PBEsol predicts that MgMnCu4Si2S8 (Pm) has a unit cell volume of 288.5 Å³ and a number of formula units Z of 1.
revPBE predicts that LaCuOS (P4/nmm) has a unit cell volume (Z = 2) of 140.2 Å³.
r2SCAN predicts that Li<sub>4</sub>P<sub>2</sub>S<sub>6</sub> (P-3m1) has a unit cell volume (Z = 3) of 635.8 Å³.
r2SCAN gives GeO<sub>8</sub>Si<sub>2</sub>Sn (C2) a unit cell volume of 362.3 Å³ and a number of formula units Z of 2.
r2SCAN gives Y2S3 (Pnma) a unit cell volume of 432.9 Å³ and a number of atoms in the cell of 20.
r2SCAN+D4 predicts that S<sub>2</sub>Sb<sub>2</sub>Se (R-3m) has a unit cell volume (hexagonal axes, 15 atoms) of 380.5 Å³ and a volume per atom of 25.37 Å³.
PET-MAD-S 1.6 (machine-learned potential) predicts that Ag<sub>4</sub>Sc<sub>5</sub>Tl (P4/mmm) has a unit cell volume of 206.0 Å³ and a number of formula units Z of 1.
HSE06 gives Ge<sub>2</sub>PtZr<sub>2</sub> (C2/m) a unit cell volume (Z = 4) of 359.8 Å³.
r2SCAN gives OsRuTi<sub>2</sub> (Fm-3m) a unit cell volume (Z = 4) of 232.3 Å³ and a volume per atom of 14.52 Å³.
r2SCAN predicts that Ba<sub>4</sub>IrO<sub>8</sub> (P2<sub>1</sub>/m) has a unit cell volume (26 atoms) of 415.5 Å³.
vdW-DF-C09 gives AgNbO<sub>3</sub> (Pm-3m) a unit cell volume of 62.25 Å³ and a number of atoms in the cell of 5.
HSE06 predicts that zircon-type CrLuO<sub>4</sub> has a unit cell volume (Z = 4) of 304.1 Å³ and a volume per atom of 12.67 Å³.